Computed values

With r2SCAN, we obtain for orthorhombic La₂Pd₂Sn (space group Immm) a volume of the conventional unit cell (10 atoms) of 244.5 Å³.